DFT results

Formula  Space group  Case  Theory  Remark  Result  experimental value
tetragonal Si<sub>3</sub>C  P-4m2  electrons  r2SCAN with spin–orbit coupling  The undoped crystal's own electrons and holes change the coefficient by 10 μV/K or more up to 10²⁰ per cm³ at 300 K, up to 10²⁰ at 600 K and up to 10²¹ at 900 K, and the second set's often at heavier doping and lower temperature too. Those values, of which some even have their sign reversed, hang on the overlap, and on giving electrons and holes the same relaxation time. r2SCAN can close a real gap. HSE06 gives these bands no gap  Seebeck coefficient at 900 K (doping 1e+18 per cm³) 50 μV/K; Seebeck coefficient at 900 K (doping 1e+19 per cm³) 49 μV/K; Seebeck coefficient at 900 K (doping 1e+20 per cm³) 37 μV/K; Seebeck coefficient at 900 K (doping 1e+21 per cm³) -46 μV/K  -
rhombohedral Eu<sub>3</sub>TcO<sub>6</sub>  R-3  -  r2SCAN  -  mean Bader basin volume (Eu) 16.8 Å³; mean Bader basin volume (Tc) 10.9 Å³; mean Bader basin volume (O) 14.7 Å³  -
rhombohedral Mg<sub>4</sub>Ti<sub>3</sub>TaN<sub>8</sub>  R-3m  -  r2SCAN  -  volume 9.9 Å³/atom  -
rhombohedral TiVMo<sub>2</sub>O<sub>6</sub>  R3  -  PBEsol  doubtful: it relaxed to a cell whose proportions differ from the given one's by over 8%  volume 10.2 Å³/atom  -
ferruccite (NaBF4)  Cmcm  at 4.5 GPa  HSE06+BSE  -  binding energy of the lowest direct exciton 2.217 eV; energy of the lowest bright exciton 9.235 eV; refractive index at 589 nm with excitons 1.379  NaBF4 (orthorhombic, Cmcm) at ambient pressure: refractive index = 1.3068 (at 589 nm, greatest principal value)
orthorhombic OsBr<sub>2</sub>F<sub>2</sub>  Cmmm  189Os Mössbauer spectrum  r2SCAN+rVV10  -  isomer shift against a source of ¹⁸⁹Ir (Os) 0.70 mm/s  -
CdSiAsP  Cc  Nb on Si's site, in the growth that favours it most  r2SCAN with HSE06 band edges  -  formation energy with Fermi level in mid gap 2.38 eV  -
triclinic ordered Ba<sub>0.875</sub>Ca<sub>0.125</sub>CrF<sub>5</sub>  P1  -  r2SCAN+U  -  bulk modulus 40 GPa  -